Simulation summary

In4As2Se3 in Imm2, no. 44 by r2SCAN+rVV10 → unit-cell volume (Z = 2) 523.4 Å³